Computed values

At the r2SCAN+rVV10 level, Nb6RhPd [Pm-3] shows a width of the energy window where the principal components of Re ε differ in sign of 0.00 eV, a metric chroma (C*) of 1, a lightness in CIE L*a*b* colour space of 85, a CIELAB red–green component of -1, a b* color value (+ yellow, − blue) of -1 and a plasma energy (minimum over polarisation directions) of 2.92 eV.

According to r²SCAN, Nb3Au2 [#139] has a width of the energy window where the principal components of Re ε differ in sign of 0.00 eV, a metric chroma (C*) of 3, a lightness in CIE L*a*b* colour space of 80, a CIELAB red–green component of -3, a b* color value (+ yellow, − blue) of 0.00 and a plasma energy (minimum over polarisation directions) of 3.61 eV.

According to r²SCAN, NiPS [#198] has a width of the energy window where the principal components of Re ε differ in sign of 0.00 eV, a metric chroma (C*) of 5, a lightness in CIE L*a*b* colour space of 71, a CIELAB red–green component of -1, a b* color value (+ yellow, − blue) of -5 and a plasma energy (minimum over polarisation directions) of 2.89 eV.

At the r²SCAN level, YRu2Si2 [I4/mmm] shows a width of the energy window where the principal components of Re ε differ in sign of 0.00 eV, a metric chroma (C*) of 9, a lightness in CIE L*a*b* colour space of 74, a CIELAB red–green component of -3, a b* color value (+ yellow, − blue) of 9 and a plasma energy (minimum over polarisation directions) of 4.21 eV.

According to r2SCAN+rVV10, Ba2Sb3 [#71] has a width of the energy window where the principal components of Re ε differ in sign of 0.45 eV, a metric chroma (C*) of 2, a lightness in CIE L*a*b* colour space of 75, a CIELAB red–green component of 2, a b* color value (+ yellow, − blue) of 0.00 and a plasma energy (minimum over polarisation directions) of 0.71 eV.

According to r²SCAN, ordered Mg0.2Zn0.8Ag [#4] has a width of the energy window where the principal components of Re ε differ in sign of 0.00 eV, a metric chroma (C*) of 1, a lightness in CIE L*a*b* colour space of 90, a CIELAB red–green component of -1, a b* color value (+ yellow, − blue) of 0.00 and a plasma energy (minimum over polarisation directions) of 4.31 eV.

At the r²SCAN level, PtCd3 [#123] shows a width of the energy window where the principal components of Re ε differ in sign of 0.00 eV, a metric chroma (C*) of 10, a lightness in CIE L*a*b* colour space of 88, a CIELAB red–green component of -1, a b* color value (+ yellow, − blue) of 10 and a plasma energy (minimum over polarisation directions) of 8.07 eV.

According to r²SCAN, PdSn4 [#68] has a width of the energy window where the principal components of Re ε differ in sign of 0.00 eV, a metric chroma (C*) of 0.00, a lightness in CIE L*a*b* colour space of 88, a CIELAB red–green component of 0.00, a b* color value (+ yellow, − blue) of 0.00 and a plasma energy (minimum over polarisation directions) of 4.33 eV.

According to r2SCAN+rVV10, SrCaInN [#129] has a width of the energy window where the principal components of Re ε differ in sign of 0.28 eV, a metric chroma (C*) of 5, a lightness in CIE L*a*b* colour space of 79, a CIELAB red–green component of -5, a b* color value (+ yellow, − blue) of -1 and a plasma energy (minimum over polarisation directions) of 0.70 eV.

At the r²SCAN level, Rb4Au7Tl2 [#166] shows a width of the energy window where the principal components of Re ε differ in sign of 0.00 eV, a metric chroma (C*) of 9, a lightness in CIE L*a*b* colour space of 79, a CIELAB red–green component of -7, a b* color value (+ yellow, − blue) of 6 and a plasma energy (minimum over polarisation directions) of 2.14 eV.

At the r²SCAN level, Ru2NbAl [Fm-3m] shows a width of the energy window where the principal components of Re ε differ in sign of 0.00 eV, a metric chroma (C*) of 3, a lightness in CIE L*a*b* colour space of 79, a CIELAB red–green component of -1, a b* color value (+ yellow, − blue) of -3 and a total solar absorptance of a smooth, flat surface of 46 %.

At the r²SCAN level, 211 MAX phase Lu2SnC shows a width of the energy window where the principal components of Re ε differ in sign of 0.60 eV, a metric chroma (C*) of 6, a lightness in CIE L*a*b* colour space of 78, a CIELAB red–green component of 1, a b* color value (+ yellow, − blue) of 6 and a plasma energy (minimum over polarisation directions) of 1.46 eV.

At the r²SCAN level, SrHg2 [Imma] shows a width of the energy window where the principal components of Re ε differ in sign of 0.00 eV, a metric chroma (C*) of 7, a lightness in CIE L*a*b* colour space of 78, a CIELAB red–green component of 6, a b* color value (+ yellow, − blue) of 4 and a plasma energy (minimum over polarisation directions) of 3.62 eV.

At the r2SCAN+rVV10 level, titanium(III) oxide (Ti2O3) [#115] shows a width of the energy window where the principal components of Re ε differ in sign of 0.00 eV, a metric chroma (C*) of 21, a lightness in CIE L*a*b* colour space of 74, a CIELAB red–green component of -2, a b* color value (+ yellow, − blue) of 21 and a total solar absorptance of a smooth, flat surface of 54 %.

According to r2SCAN+rVV10, hafnium tritelluride (HfTe3) [#11] has a width of the energy window where the principal components of Re ε differ in sign of 0.38 eV, a metric chroma (C*) of 8, a lightness in CIE L*a*b* colour space of 68, a CIELAB red–green component of 1, a b* color value (+ yellow, − blue) of 7 and a plasma energy (minimum over polarisation directions) of 0.80 eV.

According to r²SCAN, Sc2SnC [P63/mmc] has a width of the energy window where the principal components of Re ε differ in sign of 0.45 eV, a metric chroma (C*) of 10, a lightness in CIE L*a*b* colour space of 78, a CIELAB red–green component of -1, a b* color value (+ yellow, − blue) of 10 and a plasma energy (minimum over polarisation directions) of 1.63 eV.

According to r²SCAN, CuAs2 [#205] has a width of the energy window where the principal components of Re ε differ in sign of 0.00 eV, a metric chroma (C*) of 4, a lightness in CIE L*a*b* colour space of 85, a CIELAB red–green component of 2, a b* color value (+ yellow, − blue) of -4 and a plasma energy (minimum over polarisation directions) of 5.13 eV.

At the r²SCAN level, LiIrSn4 [#140] shows a width of the energy window where the principal components of Re ε differ in sign of 0.00 eV, a metric chroma (C*) of 1, a lightness in CIE L*a*b* colour space of 81, a CIELAB red–green component of 1, a b* color value (+ yellow, − blue) of 0.00 and a plasma energy (minimum over polarisation directions) of 1.95 eV.

At the r²SCAN level, Mg4Pt3Sb4 [P-43m] shows a width of the energy window where the principal components of Re ε differ in sign of 0.00 eV, a metric chroma (C*) of 21, a lightness in CIE L*a*b* colour space of 57, a CIELAB red–green component of 21, a b* color value (+ yellow, − blue) of -1 and a plasma energy (minimum over polarisation directions) of 3.32 eV.

According to r²SCAN, hafnium monochloride (HfCl) [#166] has a width of the energy window where the principal components of Re ε differ in sign of 0.00 eV, a metric chroma (C*) of 9, a lightness in CIE L*a*b* colour space of 63, a CIELAB red–green component of 1, a b* color value (+ yellow, − blue) of -9 and a total solar absorptance of a smooth, flat surface of 68 %.

At the r2SCAN+rVV10 level, titanium tritelluride (TiTe3) [#11] shows a width of the energy window where the principal components of Re ε differ in sign of 0.35 eV, a metric chroma (C*) of 6, a lightness in CIE L*a*b* colour space of 74, a CIELAB red–green component of -2, a b* color value (+ yellow, − blue) of -5 and a plasma energy (minimum over polarisation directions) of 0.81 eV.

At the r²SCAN level, Sr2Mg2Hg [I4/mmm] shows a width of the energy window where the principal components of Re ε differ in sign of 0.00 eV, a metric chroma (C*) of 2, a lightness in CIE L*a*b* colour space of 89, a CIELAB red–green component of 1, a b* color value (+ yellow, − blue) of -1 and a plasma energy (minimum over polarisation directions) of 4.70 eV.

At the r²SCAN level, BaIn2Pb2 [#139] shows a width of the energy window where the principal components of Re ε differ in sign of 0.00 eV, a metric chroma (C*) of 1, a lightness in CIE L*a*b* colour space of 82, a CIELAB red–green component of 0.00, a b* color value (+ yellow, − blue) of -1 and a plasma energy (minimum over polarisation directions) of 4.07 eV.

According to r2SCAN+rVV10, SrZnSb2 [#62] has a width of the energy window where the principal components of Re ε differ in sign of 0.00 eV, a metric chroma (C*) of 14, a lightness in CIE L*a*b* colour space of 67, a CIELAB red–green component of 8, a b* color value (+ yellow, − blue) of -12 and a total solar absorptance of a smooth, flat surface of 54 %.

According to r²SCAN, Pt3Ga5Si [#156] has a width of the energy window where the principal components of Re ε differ in sign of 0.00 eV, a metric chroma (C*) of 29, a lightness in CIE L*a*b* colour space of 84, a CIELAB red–green component of 4, a b* color value (+ yellow, − blue) of 29 and a plasma energy (minimum over polarisation directions) of 5.82 eV.

According to r2SCAN+rVV10, NbAg4S2 [#150] has a width of the energy window where the principal components of Re ε differ in sign of 0.28 eV, a metric chroma (C*) of 3, a lightness in CIE L*a*b* colour space of 70, a CIELAB red–green component of 3, a b* color value (+ yellow, − blue) of 2 and a plasma energy (minimum over polarisation directions) of 1.78 eV.

According to r²SCAN, Ta5Mo2 [I4/mmm] has a width of the energy window where the principal components of Re ε differ in sign of 0.00 eV, a metric chroma (C*) of 1, a lightness in CIE L*a*b* colour space of 77, a CIELAB red–green component of 0.00, a b* color value (+ yellow, − blue) of 1 and a plasma energy (minimum over polarisation directions) of 6.01 eV.

At the r2SCAN+rVV10 level, Li3Pt2Bi2 [#122] shows a width of the energy window where the principal components of Re ε differ in sign of 0.00 eV, a metric chroma (C*) of 33, a lightness in CIE L*a*b* colour space of 76, a CIELAB red–green component of 9, a b* color value (+ yellow, − blue) of 31 and a plasma energy (minimum over polarisation directions) of 4.43 eV.

According to r²SCAN, Y4NiCu3Si4 [#194] has a width of the energy window where the principal components of Re ε differ in sign of 0.00 eV, a metric chroma (C*) of 20, a lightness in CIE L*a*b* colour space of 74, a CIELAB red–green component of 4, a b* color value (+ yellow, − blue) of 20 and a plasma energy (minimum over polarisation directions) of 1.56 eV.

At the r²SCAN level, LiAuIn4 [#140] shows a width of the energy window where the principal components of Re ε differ in sign of 0.00 eV, a metric chroma (C*) of 1, a lightness in CIE L*a*b* colour space of 89, a CIELAB red–green component of 1, a b* color value (+ yellow, − blue) of 0.00 and a plasma energy (minimum over polarisation directions) of 5.02 eV.

At the r2SCAN+rVV10 level, ScCuAs2 [P4/nmm] shows a width of the energy window where the principal components of Re ε differ in sign of 0.53 eV, a metric chroma (C*) of 3, a lightness in CIE L*a*b* colour space of 76, a CIELAB red–green component of 3, a b* color value (+ yellow, − blue) of 1 and a plasma energy (minimum over polarisation directions) of 1.69 eV.

According to r²SCAN, Ca5Pb3 [P63/mcm] has a width of the energy window where the principal components of Re ε differ in sign of 0.00 eV, a metric chroma (C*) of 4, a lightness in CIE L*a*b* colour space of 73, a CIELAB red–green component of -2, a b* color value (+ yellow, − blue) of -3 and a plasma energy (minimum over polarisation directions) of 1.26 eV.